First-principles data

Compound & Symmetry & Case & Theory & Empty surface state depth below EC [eV] & Direction-averaged surface stress (tensile positive) [N/m] \\
\hline
CsBi2Br7 & P-1 & (001) surface, ending in Br over Br and Bi & r2SCAN+rVV10 & 0.16 & 0.1 \\
C8H12Cu2O8P2 & P21/c & (011) surface, ending in H (out of HO) over H (out of CH2O3), O, half a plane of H, 3 H, Cu, H, CHO3 (out of CH2O3), O (out of HO) and CuC & r2SCAN+rVV10 & 0.77 & 0.3 \\
CuZn(OH)3Cl & P21/m & (010) surface, ending in half a plane of H over half a plane of O, half a plane of Cu, half a plane of O, half a plane of H and ZnOHCl & r2SCAN+rVV10 & 0.43 & 0.2 \\
orthorhombic BaSi6ON8 (010) & Imm2, No. 44 & top layer 2 N, then N & DFT-r2SCAN & 0.58 & 0.7 \\
rhombohedral TiTa3O6 (21-34) & R-3, No. 148 & top layer TiO2 (out of TiTa3O6), then TaO2 (out of TiTa3O6), TiTa2O4 (out of TiTa3O6), Ta3O4 (out of TiTa3O6) and TiTa3O6 & r2SCAN+U & 0.11 & 0.2 \\